Computed values

- SrPtGe3 [Fmm2]: GGA-PBEsol unit-cell volume 404.9 Å³, number of formula units Z 4, volume per atom 20.24 Å³
- Y5SbSe4 [Immm]: r²SCAN+rVV10 unit-cell volume 496.4 Å³, number of formula units Z 2, volume per atom 24.82 Å³
- BaO2Ra [No. 164]: DFT-LDA unit-cell volume (24 atoms) 506.2 Å³, volume per atom 21.09 Å³
- Zr2InB2 [Cmmm]: r2SCAN meta-GGA unit-cell volume (10 atoms) 153.5 Å³
- PbSe2Ta [No. 187]: r2SCAN meta-GGA unit-cell volume 98.04 Å³, number of atoms in the cell 4, volume per atom 24.51 Å³
- Ba3Cd9In2 [No. 71]: r2SCAN meta-GGA unit-cell volume 791.6 Å³, number of formula units Z 2
- PtNiO2 [R-3m]: GGA-PBEsol (remark: not the ground state) unit-cell volume (hexagonal axes) 125.4 Å³, number of formula units Z 3
- CuMg3Pd [No. 63]: PET-OMat-S (machine-learned potential) unit-cell volume (20 atoms) 343.1 Å³